Sr3Al2N4 (Pnna, no. 52) by r2SCAN → mean Bader charge (Sr) 1.45 e, mean Bader charge (Al) 2.43 e, mean Bader charge (N) -2.31 e
MgIr2Sn (P4/mmm, no. 123) by r2SCAN → mean Bader charge (Mg) 1.64 e, mean Bader charge (Ir) -1.23 e, mean Bader charge (Sn) 0.82 e
FeV2O6 (P21/c, no. 14) by r2SCAN+U → mean Bader charge (Fe) 1.97 e, mean Bader charge (V) 2.31 e, mean Bader charge (O) -1.10 e
Rb3Ag2PbCl9 (P-3m1, no. 164) by r2SCAN+rVV10 → mean Bader charge (Rb) 0.89 e, mean Bader charge (Ag) 0.78 e, mean Bader charge (Pb) 1.44 e, mean Bader charge (Cl) -0.63 e
Ba2ThTiS6 (C2/m, no. 12) by r2SCAN+rVV10 → mean Bader charge (Ba) 1.54 e, mean Bader charge (Th) 2.31 e, mean Bader charge (Ti) 1.93 e, mean Bader charge (S) -1.22 e
Sr2Ru7B8 (P42/m, no. 84) by r2SCAN → mean Bader charge (Sr) 1.38 e, mean Bader charge (Ru) -0.14 e, mean Bader charge (B) -0.22 e
Ag4Bi3InS8 (R-3m, no. 166) by r2SCAN → mean Bader charge (Ag) 0.51 e, mean Bader charge (Bi) 1.33 e, mean Bader charge (In) 1.38 e, mean Bader charge (S) -0.92 e
Cs3BaMg2F9 (P-3m1, no. 164) by r2SCAN → mean Bader charge (Cs) 0.91 e, mean Bader charge (Ba) 1.68 e, mean Bader charge (Mg) 1.80 e, mean Bader charge (F) -0.89 e
Ba2BSe4 (P21/m, no. 11) by r2SCAN+rVV10 → mean Bader charge (Ba) 1.44 e, mean Bader charge (B) 0.73 e, mean Bader charge (Se) -0.90 e
Cs2BeSiS4 (Fddd, no. 70) by r2SCAN+rVV10 → mean Bader charge (Cs) 0.84 e, mean Bader charge (Be) 1.68 e, mean Bader charge (Si) 2.72 e, mean Bader charge (S) -1.52 e
BiSb5 (Cc, no. 9) by r2SCAN+rVV10 → mean Bader charge (Bi) 0.20 e, mean Bader charge (Sb) -0.04 e
YFe2Al (Pmma, no. 51) by r2SCAN → mean Bader charge (Y) 1.53 e, mean Bader charge (Fe) -0.67 e, mean Bader charge (Al) -0.19 e
GdBiBr6 (C2) by r2SCAN+rVV10 → mean Bader charge (Gd) 2.00 e, mean Bader charge (Bi) 1.52 e, mean Bader charge (Br) -0.59 e